Computed values

Crystal & Space group & System & Theory & Remark & Result \\
\hline
GaP & #136 & - & r2SCAN meta-GGA & - & isochoric specific heat at 298 K 0.433 J/(g K) \\
(110) Mn₄Co₃Ni surface & #123 & 6.0 Å thick layer & r2SCAN+rVV10 & doubtful: it includes the strain energy of another functional's geometry & surface energy 2.64 J/m² \\
Zr₃Rh₂Sn₃ & #189 & - & r2SCAN meta-GGA & - & permittivity at 633 nm (ε1) 2.5; permittivity at 633 nm (ε2) 20 \\
Hf₂Co₂Cu & #127 & in the Hf₂Co₂Au lattice & r2SCAN meta-GGA & - & calculated band gap 0.00 eV \\
Sr₃MoO₆ & #12 & - & DFT (PBEsol) & - & volume 14.6 Å³ per atom \\
C₁₄H₁₁LiO₄ & #2 & - & r2SCAN+rVV10 & - & bulk modulus 13 GPa \\
Sc₂InS & #166 & - & r2SCAN meta-GGA & - & resistivity at 300 K of a square wire 8 nm wide in r2SCAN, with any correction for spin-orbit coupling 40.7 μΩ cm; Drude lifetime of the electrons at 300 K in r2SCAN, with any correction for spin-orbit coupling 12.2 fs; phonon-limited resistivity at 77 K by Ziman's formula in r2SCAN, with any correction for spin-orbit coupling 4.70 μΩ cm; plasma energy in r2SCAN, with any correction for spin-orbit coupling 3.77 eV; rise of the phonon-limited resistivity with temperature at 300 K in r2SCAN, with any correction for spin-orbit coupling 0.366 % per K; ratio of the highest to the lowest resistivity by direction in r2SCAN, with any correction for spin-orbit coupling 1.52 \\
Pa3TeI7 & P3m1 & - & r2SCAN+rVV10 & - & site moments (Pa) 1.44 μB; site moments (Te) -0.04 μB \\